* tetradymite Bi2Te2S, Ce at the Bi position: r²SCAN+rVV10 with HSE06 band edges (remark: further charges may be stable) transition level above valence band (+1/0) 0.12 eV, transition level below conduction band (+1/0) 0.66 eV
* LiAgCuBr4 (Imma): r²SCAN+rVV10 electron mass (along c) 0.54 m_e, electron mass (along b) 0.85 m_e, electron mass (along a) 1.1 m_e
* Cd7Se5Te2 (R3m, no. 160): MACE-MPA-0 (machine-learned potential) elastic constant C44 11.32 GPa, Poisson's ratio (Hill average) 0.344, longitudinal speed of sound in a polycrystal 3.229 km/s, transverse speed of sound in a polycrystal 1.573 km/s, elastic Debye temperature 165.6 K
* Mg3HgTe4 (P-43m, no. 215), at 4 GPa: HSE calculated smallest direct gap 2.144 eV
* Ni2TaGa (P6_3/mmc, no. 194): r²SCAN reflectance (450 nm) 53 %, reflectance (550 nm) 55 %, reflectance (633 nm) 47 %, reflectance (650 nm) 45 %
* La2Cu4ZnSn (P-3m1, no. 164): r²SCAN resistivity times mean free path along worst axis 26.8 ×10⁻¹⁶ Ω m²
* MgCuGa2 (P4/mmm, no. 123): r²SCAN formation energy -0.06 eV per atom
* Ca3SnTe4 (P4/mmm, no. 123), hole transport: r²SCAN with spin–orbit coupling (remark: The undoped crystal's own electrons and holes change the coefficient by 10 μV/K or more up to 10¹⁸ per cm³ at 900 K, and the second set's often at heavier doping and lower temperature too. Those values hang on the gap, and on giving electrons and holes the same relaxation time. r2SCAN usually makes a gap too narrow. HSE06 gives these bands a gap of 0.86 eV) Seebeck coefficient at 300 K (doping 1e+18 per cm³) 383 μV/K, Seebeck coefficient at 300 K (doping 1e+19 per cm³) 187 μV/K, Seebeck coefficient at 300 K (doping 1e+20 per cm³) 36 μV/K
* Cd2SiGeN4 (I-4): HSE density 6.423 g/cm³, mean distance to the nearest neighbour 1.892 Å, lattice constant a 4.843 Å, lattice constant c 8.413 Å, mean distance from Ge to its 4 nearest neighbours 1.857 Å, mean distance from Si to its 4 nearest neighbours 1.750 Å
* Mg2CoIrP2 (Ibam, no. 72): r²SCAN largest spin moment within a sphere 1.00 μB
* K2TlAsCl6 (R3): optB88-vdW formation energy -1.49 eV per atom
* Li2SrCaMgSiN4(100) surface (P2_1/m, no. 11): r²SCAN surface energy 0.92 J/m²
* Ho3Pd2Ga9 (Immm, no. 71): r²SCAN mean interband ε2 from 800 to 2500 nm 39
* VNiPd6 (P4/mmm, no. 123): HSE volume 14.1 Å³ per atom
* Ba2Se3 (Cmc2_1, no. 36): r²SCAN+rVV10 electron density of states mass 3.5 m_e, effective density of conduction states at 300 K 1.6e+20 per cm³, distance to the next conduction band 0.08 eV, hole mass 0.49 m_e, hole density of states mass 2.5 m_e, effective density of valence states at 300 K 9.7e+19 per cm³
* yttrium oxyhydroxide (P2_1/m, no. 11): HSE calculated least direct gap 5.85 eV